1. LaCo₀.₇₅Ru₀.₂₅Si (P4/nmm, #129), chemically disordered alloy: r2SCAN+rVV10 mean abs. μ_spin in Co spheres 0.63 μB
2. La3CuZn2 (Cmmm): r²SCAN absolute value of eQV_zz/h at the zinc nucleus 0.801 MHz, highest NQR transition frequency for Zn 0.219 MHz
3. Mg₂GaPN₄ (Pmn2₁, #31), Mg_Ga center, under the most favorable growth conditions for the defect: r2SCAN with HSE06 band edges (remark: further charges may be stable) defect formation energy of the 0 charge state for E_F at the valence band edge 1.18 eV, defect formation energy of the -1 charge state for E_F at the valence band edge 2.04 eV
4. Hf2TiS4 (C2/m): r²SCAN DOS at the Fermi level (SOC included) 0.35 per eV per atom, cohesive energy E_c including the spin-orbit interaction 5.73 eV atom⁻¹
5. RuAlO3 (R-3): r²SCAN total magnetic moment per atom 0.20 Bohr magnetons per atom
6. Ti₂AlN (R3m, #160), neutral V_Ti center (site 1 of 2), 28-atom cell, chemical potentials of the pure elements: r²SCAN formation energy E_f 3.71 eV
7. Cd₅SeS₄ (R3m, #160), Li_Cd center, Wyckoff position 3a at (0, 0, 0.4), chemical potentials most favourable to the defect: r2SCAN+rVV10 with HSE06 band edges formation energy (E_F = E_g/2) 0.31 eV
8. Sc₂CoPt₉ (P4/mmm, #123): r²SCAN unsigned on-site spin magnetic moment (Co, w/ SOC) 2.41 μB
9. RbKCoBr₄ (P2₁/m, #11): r2SCAN+U+rVV10 mean Co spin magnetic moment including the spin polarization it induces 3 μB
10. Cu2PtRuO5 (P2/m): r²SCAN E_f -0.80 eV atom⁻¹
11. LiSrMgGaS₄ (I4̄, #82): r²SCAN total magnetic moment per atom 0.00 Bohr magnetons per atom
12. FrBO₂ (R3̄c, #167): r²SCAN cell volume per atom 20.2 A^3/atom
13. Rb2CeScSe4 (P2/m): r2SCAN+rVV10 average QTAIM atomic volume of Rb 28.3 Å^3, average QTAIM atomic volume of Ce 21.1 Å^3, average QTAIM atomic volume of Sc 11.5 Å^3, average QTAIM atomic volume of Se 37.9 Å^3
14. MnNi₉Si₂ (P4/mmm, #123): r²SCAN EFG V_zz (Mn) 0.68 ×10²¹ V/m², quadrupole asymmetry parameter for manganese 0.00, absolute value of eQV_zz/h at the manganese nucleus 5.41 MHz, highest NQR transition frequency for Mn 1.62 MHz, EFG V_zz (Si) -0.10 ×10²¹ V/m², quadrupole asymmetry parameter for silicon 0.00
15. LaOCl(001)/LaOF(001): r2SCAN+rVV10 W_sep 1.26 J/m², minimum atom–atom distance between film and substrate 2.47 Å, potential step due to the interface dipole 0.397 eV
16. Hf₃Ga₂ (P4/mbm, #127): PET-OMat-S (machine-learned potential) K_0 122 GPa